DFT results

Task: estimate the r²SCAN+rVV10 result for amorphous Ge43Se40S17 (remark: a learned potential made the glass).
Answer: density 4.222 g/cc, modulus of elasticity in tension 25.2 GPa, mean coordination number ⟨r⟩ 2.83, bond length averaged over all bonds 2.389 Å and per-atom formation energy -0.176 eV atom⁻¹

Task: estimate the r²SCAN result for orthorhombic MgCdIn2As2Te2 (space group Pmn21).
Answer: ΔEf -0.57 eV atom⁻¹

Task: estimate the r²SCAN+rVV10 result for tetragonal Co2PdBi (space group P4/nmm).
Answer: density 10.25 g/cc, formation energy ΔEcp relative to the most competing phases 322 meV per atom, cohesive energy 4.07 eV atom⁻¹ and density of states at the Fermi level 0.66 per eV per atom

Q: What does HSE06 with spin–orbit coupling give for hole carriers in monoclinic Ag2HgSiSeS3 (space group Cm)?
A: The Seebeck coefficient α for a doping density of 1e+18/cm³ at 600 K is 658 μV/K, the Seebeck coefficient α for a doping density of 1e+19/cm³ at 600 K is 459 μV/K, the Seebeck coefficient α for a doping density of 1e+20/cm³ at 600 K is 264 μV/K and the Seebeck coefficient α for a doping density of 1e+21/cm³ at 600 K is 100 μV/K.

Task: estimate the rVV10 result for HfNi2ZnAl4 (space group I4/mmm).
Answer: density of states within about 0.4 eV of the Fermi energy 0.380 states/eV per atom

Q: What does HSE give for a disordered solid solution of ZnGeAsP (space group I-42d)?
A: The computed band gap in the presence of spin-orbit coupling is 1.58 eV, the computed minimum direct band gap is 1.66 eV and the computed bowing constant of the band gap is 0.16 eV.

Q: What does r²SCAN give for triclinic Ni2PdPt5 (space group P1)?
A: The cell volume per atom is 14.4 Å³ per atom.

Task: estimate the r²SCAN+rVV10 result for hexagonal Tl5Ca3Cl12 (space group P-62m).
Answer: DOS at EF with SOC 0.26 per eV per atom

In experiments on unstrained TiAg (tP4, P4/nmm), a = 4.11 Å.
Q: What does r²SCAN give for B11 TiAg (-0.8% uniaxial deformation along [110])?
A: The unit-cell parameter a is 2.893 Å, the c is 8.175 Å, the density is 7.560 g/cc, the mean nearest-neighbour (NN) spacing is 2.836 Å, the shortest Ti–X distance (X in the first shell) is 2.779 Å and the distance from Ti to its farthest first-shell neighbor is 2.941 Å.

Task: estimate the r²SCAN result for tetragonal Y3Rh2Pd (space group P4/mmm).
Answer: shear modulus 31.4 GPa, modulus of elasticity in tension 86.1 GPa, negative ratio of transverse to axial strain 0.37, density 7.85 g/cc, B 109 GPa and universal anisotropic index 0.27

Task: estimate the r²SCAN result for hexagonal MgMoN2 (space group P-6m2).
Answer: bulk modulus B 258 GPa

Q: What does GGA-PBEsol give for cubic Cu3AsS4 (space group P-43m) (+1.6% equibiaxial strain in (001))?
A: The minimum optical phonon frequency ω_min at the Γ point (imaginary modes negative) is 80.82 cm-1.

Task: estimate the r²SCAN result for Mg8AgAu2 (space group Immm).
Answer: stiffness matrix element C11 103 GPa, stiffness matrix element C12 45.8 GPa, stiffness matrix element C13 45.4 GPa, stiffness matrix element C22 65.2 GPa, stiffness matrix element C23 64.0 GPa and stiffness matrix element C33 66.5 GPa

Q: What does r²SCAN+U give for tetragonal KPuSnCl6 (space group P42nm)?
A: The energy above the ground-state hull is 53 meV per atom and the density is 3.42 g/cc.

Q: What does r²SCAN give for tetragonal MnRh5In4 (space group P4/mmm)?
A: The resistivity–mean free path product along the worst axis is 30.9 ×10⁻¹⁶ Ω m² and the spin polarization of the current is 22 %.

Task: estimate the r²SCAN result for cubic Fe17Ni12 (space group I-43m).
Answer: density 8.23 g/cc, formation energy ΔEcp relative to the most competing phases 78 meV per atom, cohesive energy 4.67 eV atom⁻¹ and density of states at the Fermi level 0.72 per eV per atom

Q: What does r²SCAN give for FrLi3Cl4 (space group Cmcm)?
A: The shortest Li–Cl bond length is 2.37 Å and the shortest Fr–Cl bond length is 3.49 Å.

Task: estimate the r²SCAN result for rhombohedral zinc orthotellurate (space group R-3).
Answer: conduction-band effective mass 0.28 m0

Q: What does LDA give for the (11-20) surface of Ba2AuP (space group R3m) (4.6 Å film)?
A: The surface ionization potential is 3.33 eV.

Measurements on YPO4 (xenotime, I41/amd) find a density of 4.277 g/cm³ (X-ray cell).
Task: estimate the r²SCAN result for monoclinic yttrium orthophosphate (space group P21/c).
Answer: energy above the ground-state hull 38 meV per atom, cohesive energy 6.41 eV atom⁻¹ and density 4.48 g/cc

Q: What does r²SCAN give for tetragonal Sc2CoPdC (space group P4/mmm)?
A: The occupation n_3d per Sc atom is 1.8, the barycentre of the filled part of the Sc 3d band referenced to the Fermi energy is -2.44 eV, the occupation n_3d per Co atom is 7.7, the barycentre of the filled part of the Co 3d band referenced to the Fermi energy is -2.44 eV, the occupation n_4d per Pd atom is 9.3 and the barycentre of the filled part of the Pd 4d band referenced to the Fermi energy is -3.17 eV.

Task: estimate the r²SCAN result for monoclinic Pb2CuPuO8 (space group C2/m).
Answer: energy above the ground-state hull 63 meV per atom, cohesive energy 4.40 eV atom⁻¹, density 8.48 g/cc and formation energy per atom including spin-orbit coupling -1.440 eV atom⁻¹

Task: estimate the r²SCAN with HSE06 band edges result for Br on S's site in SrS3 (space group P-421m) (site 4e at 0.18 0.68 0.47).
Answer: emission linewidth at 300 K for hole capture by the -1 charge state 0.42 eV

Task: estimate the r²SCAN result for monoclinic PMN (space group Cm).
Answer: absolute value of the nuclear quadrupole coupling constant of niobium 74.0 MHz and highest-frequency Nb NQR line 12.3 MHz